First-principles data

Within DD-RSH-CAM, Ca2STe [P4/mmm] is found to have a calculated smallest direct gap of 3.091 eV. arsenopyrite-type IrN<sub>2</sub> (-0.75% uniaxial strain along [100]) was studied in mBJ, where its calculated smallest direct gap equals 1.287 eV. BiAuCs<sub>2</sub> [Cmcm] (+3% biaxial strain in the (001) plane) was studied in HSE, where its calculated smallest direct gap equals 1.258 eV, its energy relative to the unstrained cell equals 5.253 meV/atom and its mean in-plane stress, positive in tension equals 0.586 GPa. Within HSE, K2NaInI4 [P2/m] is found to have a calculated smallest direct gap of 3.583 eV. Within Hartree-Fock, ordered Al<sub>0.5</sub>In<sub>0.5</sub>Cl<sub>3</sub> [C2/c] is found to have a calculated smallest direct gap of 12.80 eV. Within DD-r2SCANH, ordered Zn<sub>2</sub>AsI<sub>0.5</sub>Br<sub>0.5</sub> [I-4] (+0.8% biaxial strain in the (100) plane) is found to have a calculated smallest direct gap of 2.540 eV. Within HSE, Ag2ZnGeTe2Se2 [P1] is found to have a calculated smallest direct gap of 1.059 eV. HgO [P3221] (-0.75% biaxial strain in the (10-10) plane) was studied in r2SCAN+D3(BJ), where its calculated smallest direct gap equals 1.522 eV.